Calculated properties

PET-MAD-S 1.6 (machine-learned potential) run on BaZnMgTe3 (space group Cmcm, #63) finished: formation energy = -1.1 eV per atom
r²SCAN run on ordered Ti2Hg0.5Cd0.5N (space group P-6m2, #187) finished: formation energy = -1.1 eV per atom
LDA run on cubic Zr2C (space group Fd-3m, #227) (remark: doubtful: it includes the strain energy of another functional's geometry) finished: formation energy = -0.7 eV per atom
r²SCAN run on Sr2NdTaO6 (space group P21/c) finished: formation energy = -3.4 eV per atom
r²SCAN run on Ca2PdAu3In2 (space group P3m1, #156) finished: formation energy = -0.7 eV per atom
r²SCAN run on Zr5GaGe2 (space group I4/mcm) finished: formation energy = -0.8 eV per atom
r2SCAN+D3(BJ) run on PoSbBr (space group P3m1) finished: formation energy = -0.5 eV per atom
r²SCAN run on Sr5CaAu6 (space group Immm) finished: formation energy = -0.8 eV per atom
r²SCAN run on Sr3PtAg3 (space group C2/m, #12) finished: formation energy = -0.4 eV per atom
PET-OMAD-S (machine-learned potential) run on ordered Hf0.5Zr0.5WC2 (space group P2/m, #10) finished: formation energy = -0.5 eV per atom
HSE06+D3 run on BaSn2 (space group P-3m1, #164) finished: formation energy = -0.7 eV per atom
r²SCAN run on Ti3C (space group Immm, #71) finished: formation energy = -0.5 eV per atom